DFT results

formula	symmetry	functional	result
monoclinic Nd2PrK3S6	C2/m	r2SCAN+rVV10 shifted to the HSE06 gap	refractive index along c* at a wavelength of 589 nm 2.18; refractive index na at 589 nm 2.33; n (E ∥ b, λ = 589 nm) 2.33
triclinic C2H5KN3O3PS2	P-1	r2SCAN+rVV10 shifted to the HSE06 gap	refractive index at 589 nm in a direction 39° from the b axis 1.75; refractive index n for 589 nm light polarised at 46° to the c axis 1.77; refractive index at 589 nm in a direction 23° from the a axis 1.87
monoclinic Hf3TeCl7	Cm	r2SCAN+rVV10 shifted to the HSE06 gap	n (E ∥ b, λ = 589 nm) 2.38; refractive index n for 589 nm light polarised at 23° to the c axis 2.53; refractive index at 589 nm in a direction 27° from the a axis 2.58
monoclinic FeRbTe2	C2/c	r2SCAN+rVV10 shifted to the HSE06 gap	refractive index at 589 nm nearly normal to the bc plane 3.07; refractive index n for 589 nm light polarised at 3° to the c axis 3.74; n (E ∥ b, λ = 589 nm) 3.56
trigonal FrSbAs2O8	P-3	r2SCAN shifted to the HSE06 gap	n⊥c (λ = 589 nm) 1.71; refractive index nc at 589 nm 1.76
trigonal CsLuSe2O8	P-3	r2SCAN shifted to the HSE06 gap	n⊥c (λ = 589 nm) 1.64; refractive index nc at 589 nm 1.65
monoclinic CdAsCl	P2_1/m	r2SCAN+rVV10 shifted to the HSE06 gap	refractive index at 589 nm nearly normal to the bc plane 2.77; n (E ∥ b, λ = 589 nm) 2.85; refractive index n for 589 nm light polarised at 5° to the c axis 2.93
triclinic C4H12BN	P-1	r2SCAN+rVV10 shifted to the HSE06 gap	refractive index at 589 nm in a direction 33° from the a axis 1.61; refractive index n for 589 nm light polarised at 36° to the c axis 1.63; refractive index at 589 nm in a direction 43° from the b axis 1.64
RhSb2	P21/c	r2SCAN shifted to the HSE06 gap with spin–orbit coupling	refractive index at 589 nm in a direction 46° from the a axis 4.79; n (E ∥ b, λ = 589 nm) 5.18; refractive index n for 589 nm light polarised at 19° to the c axis 5.28
tetragonal Hg2GeTe4	I-4	r2SCAN+rVV10 shifted to the HSE06 gap	n⊥c (λ = 589 nm) 4.16; refractive index nc at 589 nm 4.41
Ba5(BO3)3(CN)	C2221	r2SCAN shifted to the HSE06 gap	refractive index na at 589 nm 1.75; n (E ∥ b, λ = 589 nm) 1.77; refractive index nc at 589 nm 1.74
monoclinic Cd3RbCl7	C2/m	r2SCAN+rVV10 shifted to the HSE06 gap	refractive index at 589 nm in a direction 42° from the a axis 1.84; refractive index n for 589 nm light polarised at 31° to the c axis 1.90; n (E ∥ b, λ = 589 nm) 1.92
orthorhombic Cr10BaO15	Cmce	r2SCAN+U shifted to the HSE06 gap	refractive index na at 589 nm 1.83; n (E ∥ b, λ = 589 nm) 1.28; refractive index nc at 589 nm 1.66
monoclinic Ga2CoNa2O6	C2/m	r2SCAN+U shifted to the HSE06 gap	refractive index along c* at a wavelength of 589 nm 1.95; refractive index na at 589 nm 2.26; n (E ∥ b, λ = 589 nm) 2.31
CaCo3(CO3)4	P1	r2SCAN+U shifted to the HSE06 gap	refractive index at 589 nm in a direction 64° from the a axis 1.63; refractive index n for 589 nm light polarised at 29° to the c axis 1.83; refractive index at 589 nm in a direction 29° from the a axis 1.84
triclinic CsSb2S4	P-1	r2SCAN+rVV10 shifted to the HSE06 gap	refractive index at 589 nm in a direction 19° from the a axis 2.70; refractive index at 589 nm in a direction 18° from the b axis 3.14; refractive index n for 589 nm light polarised at 29° to the c axis 3.23